Q: What does HSE06 hybrid DFT give for Cu2Zn(PO4)(OH)3·2H2O [P21/c]?
A: The theoretical Eg (direct) is 4.24 eV.

Q: What does DFT (PBEsol) give for Cu2HgSnSTe3 [Cm, #8] (at a pressure of 3 GPa)?
A: The frequency of the lowest Γ-point optical mode (negative values denote imaginary frequencies) is 31.69 cm⁻¹.

Q: What does r2SCAN+rVV10 with HSE06 band edges give for antisite As on the Sb sublattice in ZnSnSbAs [Cc, #9] (in the growth limit that most favours this defect)?
A: The E_form at the VBM (q = 0) is 0.03 eV.

Q: What does r2SCAN meta-GGA give for SrLaPd2 [P2_1/m, #11]?
A: The interband part of Im ε(ω) at a photon energy of 0.5 eV is 36, the interband part of Im ε(ω) at a photon energy of 0.75 eV is 18, the interband part of Im ε(ω) at a photon energy of 1 eV is 18, the interband part of Im ε(ω) at a photon energy of 1.25 eV is 17, the interband part of Im ε(ω) at a photon energy of 1.5 eV is 18 and the interband part of Im ε(ω) at a photon energy of 2 eV is 13.

Task: estimate the r2SCAN+rVV10 result for the (001) surface of AgAl2SbSe2 [I-4m2].
Answer: surface formation energy 0.39 J/m^2

Task: estimate the HSE06+SOC result for BaAg2SiTe3S [Cm, #8].
Answer: intrinsic S(900 K) along the σ_max axis 7 uV/K, intrinsic Seebeck coefficient along the second most conductive axis at 600 K -51 uV/K, intrinsic Seebeck coefficient along the second most conductive axis at 900 K -46 uV/K and zero-doping Seebeck coefficient at 900 K in the third most conductive principal direction -74 uV/K

Q: What does r2SCAN+rVV10 give for Ba5SnS6 [C2/m, #12]?
A: The stiffness coefficient c11 is 80.9 GPa, the stiffness coefficient c12 is 27.1 GPa, the stiffness coefficient c13 is 36.9 GPa, the stiffness coefficient c22 is 80.3 GPa, the stiffness coefficient c23 is 36.9 GPa and the stiffness coefficient c33 is 71.3 GPa.

Task: estimate the HSEsol result for Nb9AsO25 [P4/n, #85].
Answer: theoretical lowest direct band-gap energy E_dir 3.821 eV